| compound | space group | case | functional | remark | result |
|---|---|---|---|---|---|
| orthorhombic InB3O6 | #72 | - | r2SCAN shifted to the HSE06 gap | - | refractive index at 589 nm (along a) 1.74; refractive index at 589 nm (along b) 1.78; refractive index at 589 nm (along c) 1.81 |
| MoVSe2Te2 | Pm | sheet, 1 layer | rVV10 | - | cleavage energy 0.50 J/m2 |
| orthorhombic Pd3S | #63 | electrons as charge carriers | r2SCAN with spin–orbit coupling | The undoped crystal's own electrons and holes change the coefficient by 10 μV/K or more up to 10²¹ per cm³ at 300 K, up to 10²¹ at 600 K and up to 10²¹ at 900 K, and the second set's often at heavier doping and lower temperature too. Those values, of which some even have their sign reversed, hang on the overlap, and on giving electrons and holes the same relaxation time. r2SCAN can close a real gap. HSE06 gives these bands no gap | Seebeck coefficient at 900 K (doping 1e+18 per cm³) -14 μV/K; Seebeck coefficient at 900 K (doping 1e+19 per cm³) -14 μV/K; Seebeck coefficient at 900 K (doping 1e+20 per cm³) -15 μV/K; Seebeck coefficient at 900 K (doping 1e+21 per cm³) -23 μV/K |
| trigonal Ba6AgP2 | #162 | - | r2SCAN+rVV10 | - | states at the Fermi level 0.57 per eV per atom |
| trigonal RbFeOsO6 | #149 | - | r2SCAN+U shifted to the HSE06 gap | - | computed onset above band gap 0.07 eV; onset of direct absorption at 10 per μm 2.12 eV; direct absorption at 589 nm 9.1 per μm; efficiency of an ideal solar cell 0.5 μm thick by direct absorption 26.6 % |
| orthorhombic Al5Sb3O3 | #25 | - | PBEsol | - | lowest optical phonon at the zone centre (negative if imaginary) 45.43 cm⁻¹ |
| cubic Cs2AgGaF6 | #225 | - | BSE on r2SCAN | - | linear dichroism of the F K edge 0.00 Mb; depth of the F K edge's first peak under the conduction band by the Bethe-Salpeter equation 0.6 eV |
| orthorhombic Ag3SbS4 | #31 | - | HSE06 | - | computed band gap 1.19 eV |